Computed values

Within r2SCAN+rVV10 shifted to the HSE06 gap, monoclinic C₅H₉Br₄FeN₂ [P2₁] is found to have an onset of direct absorption at 1 per μm of 3.15 eV, a calculated onset above band gap of 0.03 eV, an onset of direct absorption at 10 per μm of 3.42 eV, a direct absorption at 589 nm of 0.00 per μm and an efficiency of an ideal solar cell 0.5 μm thick by direct absorption of 3.1 %.
monoclinic CsTb(CO₃)₂ [C2/c] was studied in r2SCAN shifted to the HSE06 gap (remark: 4f levels left out), where its onset of direct absorption at 1 per μm equals 6.76 eV, its calculated onset above band gap equals 0.61 eV, its onset of direct absorption at 10 per μm equals 7.56 eV, its direct absorption at 589 nm equals 0.00 per μm and its efficiency of an ideal solar cell 0.5 μm thick by direct absorption equals 0.0 %.
monoclinic Mn₃In₂Cl₈ [C2/m] was studied in r2SCAN+U+rVV10 shifted to the HSE06 gap, where its onset of direct absorption at 1 per μm equals 4.29 eV, its calculated onset above band gap equals 0.14 eV, its onset of direct absorption at 10 per μm equals 4.37 eV, its direct absorption at 589 nm equals 0.00 per μm and its efficiency of an ideal solar cell 0.5 μm thick by direct absorption equals 0.0 %.
Within r2SCAN shifted to the HSE06 gap, monoclinic BaSe₂O₅ (barium diselenite) [P2₁/c] is found to have an onset of direct absorption at 1 per μm of 4.94 eV, a calculated onset above band gap of 0.02 eV, an onset of direct absorption at 10 per μm of 5.18 eV, a direct absorption at 589 nm of 0.00 per μm and an efficiency of an ideal solar cell 0.5 μm thick by direct absorption of 0.0 %.